First-principles data

Formula, Symmetry, System, Functional, Result
PdNiY₂O₆, P2₁/c, absolute temperature 300 K, r2SCAN+U, lattice thermal conductivity along the a axis 5.2 W/(m·K); lattice thermal conductivity κl in the b direction 6.2 W/(m·K); phonon thermal conductivity parallel to c 4.9 W/(m·K)
AlInAg₂Se₄, I4̄, absolute temperature 300 K, r2SCAN+rVV10, κ_lat 0.50 W/(m·K); lattice thermal conductivity without isotope scattering 0.50 W/(m·K); lattice thermal conductivity of a polycrystal with 100 nm grains 0.46 W/(m·K); lattice thermal diffusivity (D_lat) 0.33 mm²/s; CV 1.51 MJ/(m³ K); mode-heat-capacity-weighted average anharmonic linewidth as a percentage of frequency 6.0
Fe₂Ba₃O₆, I4/mmm, absolute temperature 600 K, r2SCAN+U, κ_lat 2.7 W/(m·K); lattice thermal conductivity without isotope scattering 2.7 W/(m·K); lattice thermal conductivity of a polycrystal with 100 nm grains 2.2 W/(m·K); lattice thermal diffusivity (D_lat) 1.1 mm²/s; CV 2.54 MJ/(m³ K); mode-heat-capacity-weighted average anharmonic linewidth as a percentage of frequency 7.1
RuSiP₃O₁₁, R3̄c, absolute temperature 600 K, DFT-r2SCAN, κ_lat 2.8 W/(m·K); lattice thermal conductivity without isotope scattering 2.8 W/(m·K); lattice thermal conductivity of a polycrystal with 100 nm grains 2.3 W/(m·K); lattice thermal diffusivity (D_lat) 0.98 mm²/s; CV 2.86 MJ/(m³ K); mode-heat-capacity-weighted average anharmonic linewidth as a percentage of frequency 3.1